Simulation summary

Ba2Se3S (P1)
functional: DFT (PBE)
volume of the unit cell: 198.0 Å³
number of formula units Z: 1

ReMo3S8 (P-6m2)
functional: GFN1-xTB (tight binding)
remark: doubtful: it relaxed to a cell whose proportions differ from the given one's by over 8%
volume of the unit cell (Z = 1): 213.0 Å³

Au2MoNb2 (I4/mmm)
functional: PET-MAD-S 1.6 (machine-learned potential)
conventional cell volume (Z = 2): 171.8 Å³
volume per atom: 17.18 Å³

RhLa (Fm-3m)
functional: DFT (PBE)
cell volume: 200.6 Å³
number of atoms in the cell: 8

CsSc24As20Te8 (P3m1)
functional: r2SCAN meta-GGA
volume of the unit cell: 1354 Å³
number of atoms in the cell: 53

La2SbN (P4/nmm)
functional: r2SCAN+rVV10
volume of the conventional unit cell (Z = 2): 214.6 Å³
volume per atom: 26.82 Å³

Nb3TiCN3 (Pm-3m)
functional: HSE06 hybrid DFT
cell volume: 83.13 Å³
number of atoms in the cell: 8
volume per atom: 10.39 Å³

Ga2MgS2Se2 (P1)
functional: r2SCAN meta-GGA
conventional cell volume (Z = 1): 167.5 Å³